Ag2Sc2US6 (space group C2/m) by DFT (r2SCAN) => hole mass (along b) 31 m_e, hole mass (at 5° from [101]) 37 m_e, hole mass (at 7° from [10−1]) 48 m_e
Sc2Te6Tl3Y (space group C2/m) by r2SCAN+rVV10 => hole mass (at 2° from the normal to the ab plane) 0.13 m_e, hole mass (across that direction) 0.28 m_e
C18H14BrNO (space group P21) by r2SCAN+rVV10 => hole mass (along a) 0.66 m_e
H6Mg2Na2Ni (space group Pnma) by DFT (r2SCAN) => hole mass (along b) 0.44 m_e, hole mass (along c) 23 m_e
SrSc2S4 (space group Pnma) by DFT (r2SCAN) => hole mass (along a) 0.39 m_e, hole mass (along c) 1.4 m_e, hole mass (along b) 2.4 m_e
K5O6Tc (space group C2/m) by DFT (r2SCAN) => hole mass (at 7° from [101]) 6.9 m_e, hole mass (at 9° from [10−1]) 9.9 m_e, hole mass (along b) 23 m_e
CrAsS4 (space group C2/m) by r2SCAN+rVV10 => hole mass (along b) 0.88 m_e, hole mass (at 17° from c) 1.5 m_e, hole mass (at 17° from the normal to the bc plane) 3.1 m_e
PSnTe3 (space group Pc) by r2SCAN+rVV10 => hole mass (along b) 0.69 m_e, hole mass (at 18° from the normal to the ab plane) 0.87 m_e, hole mass (at 18° from a) 2.4 m_e
Br6Ca2Sn (space group P-31m) by r2SCAN+rVV10 => hole mass (in the ab plane) 1.4 m_e, hole mass (along c) 0.98 m_e
CeKS4Si (space group P21/m) by r2SCAN+rVV10 => hole mass (along b) 5.7 m_e
C13H16AgBrN2 (space group P-1) by r2SCAN+rVV10 => hole mass (at 6° from a) 6.8 m_e, hole mass (at 4° from the normal to the ac plane) 14 m_e, hole mass (at 5° from the normal to the ab plane) 44 m_e
Ca3NiTiO6 (space group R-3c) by r2SCAN+U => hole mass (in the ab plane) 8.0 m_e, hole mass (along c) 5.8 m_e
BiTaO4 (bismuth orthotantalate) (space group C2/c) by DFT (r2SCAN) => hole mass (at 8° from the normal to the bc plane) 0.65 m_e, hole mass (along b) 1.3 m_e, hole mass (at 8° from c) 11 m_e
AmO4SrTi (space group I4mm) by r2SCAN+U => hole mass (in the ab plane) 25 m_e
CsIrS2 (space group R-3m) by DFT (r2SCAN) => hole mass (in the ab plane) 0.73 m_e, hole mass (along c) 3.2 m_e
C19H12O2S (space group P-1) by r2SCAN+rVV10 => hole mass (at 2° from b) 1.3 m_e, hole mass (at 12° from the normal to the ab plane) 2.2 m_e
Ca4PbS5 (space group C2/m) by DFT (r2SCAN) => hole mass (at 15° from c) 1.4 m_e, hole mass (at 15° from the normal to the bc plane) 1.8 m_e, hole mass (along b) 3.1 m_e
H5Na3Rb2 (space group C2/m) by DFT (r2SCAN) => hole mass (at 3° from c) 2.1 m_e, hole mass (along b) 3.5 m_e, hole mass (at 3° from the normal to the bc plane) 7.3 m_e
ClF3 (space group Pnma) by r2SCAN+rVV10 => hole mass (along a) 3.5 m_e, hole mass (along c) 8.2 m_e, hole mass (along b) 10 m_e
CsHf2Br9 (space group P2/c) by r2SCAN+rVV10 => hole mass (at 10° from [10−1]) 3.3 m_e, hole mass (along b) 3.7 m_e, hole mass (at 6° from [101]) 8.4 m_e
Cl7InNa2Sn2 (space group Imm2) by r2SCAN+rVV10 => hole mass (along a) 0.28 m_e, hole mass (along c) 0.37 m_e
Ho2Li3PmTe6 (space group C2/m) by r2SCAN+rVV10 => hole mass (normal to the ab plane) 0.27 m_e, hole mass (along b) 1.2 m_e, hole mass (along a) 1.2 m_e
Cl4PdS (space group C2/c) by r2SCAN+rVV10 => hole mass (at 18° from [10−1]) 9.8 m_e, hole mass (at 17° from [101]) 22 m_e, hole mass (along b) 28 m_e
K3La2PuS6 (space group C2/m) by r2SCAN+rVV10 => hole mass (along a) 44 m_e